compound	space group	method	atomic volume [A^3/atom]
Pt₃Ag₅	R3̄m	HISS	16.4